[r²SCAN] CrH2 (I4/mmm, #139), (110) face, terminated by a half layer of H over Cr: out-of-plane displacement of outer hydrogen atoms (positive away from the slab centre) = -0.13 angstrom
[r²SCAN+rVV10] Cs2GeTe4 (Pnma, #62): size of the Ge NMR quadrupolar coupling C_Q = 33.2 MHz, highest NQR transition frequency for Ge = 5.40 MHz
[r²SCAN] CsVO2(SO4) (Pbcm, #57): occupation n_5p per Cs atom = 6.0, occupied Cs 5p band centre relative to the VBM = -5.40 eV, occupation n_3d per V atom = 2.9, occupied V 3d band centre relative to the VBM = -3.38 eV, occupation n_3p per S atom = 1.2, occupied S 3p band centre relative to the VBM = -5.84 eV
[r²SCAN] BaCuZnP2 (C2/m, #12): Re ε_r at 633 nm wavelength = 8.3, ε_2 at 633 nm = 5.7
[r²SCAN+rVV10] Ag3SnCl7 (Cm, #8): V_zz at the Sn nucleus = 1.65 ×10²¹ V/m², electric field gradient asymmetry η at the tin nucleus = 0.31
[r²SCAN+rVV10] CsCuPaTe3 (Cmcm): maximum sphere-projected spin moment = 1.06 μB
[r²SCAN] ordered TiFeRuGa0.5Al0.5 (P-4m2, #115), 99Ru Mössbauer spectroscopy: isomeric shift of ruthenium referred to Ru metal = -0.19 mm/s, eQV_zz(Ru) = 0.06 mm/s, V_zz at the Ru nucleus = 0.82 ×10²¹ V/m², electric field gradient asymmetry η at the ruthenium nucleus = 0.15
[r²SCAN] Mg(NO3)2 (Pa-3, #205), (110) face, terminated by a half layer of O over a half layer of O and NO, from the bulk band edges: CBM depth below vacuum = 4.06 eV
[r²SCAN] La5Mg3 (Cmmm): magnetic moment per atom = 0.19 μ_B/atom
[r²SCAN] ScMnCu4Zn2 (P4/mmm, #123): plasma frequency ω_p = 4.73 eV, √⟨v_F²⟩ = 5.17 ×10⁵ m/s, λ × ρ_0 = 12.3 ×10⁻¹⁶ Ω m², ħω_p,min = 3.55 eV, largest principal plasma frequency = 5.23 eV, resistivity scaling figure of merit ρλ for the best axis = 10.2 ×10⁻¹⁶ Ω m²
[HISS] Ga5Sb2AsS3 (Pmm2, #25): calculated E_gap = 1.19 eV
[G₀W₀@r²SCAN] ordered Zr0.75Ti0.25N (R-3m, #166): τ_e at 2 eV (G₀W₀) = 4.5 fs, electron IMFP at 2 eV (G0W0) = 2.2 nm, electron IMFP at 5 eV (G0W0) = 0.7 nm, hot-hole lifetime at 2 eV (G0W0) = 5.6 fs, hole IMFP at 2 eV (G0W0) = 4.9 nm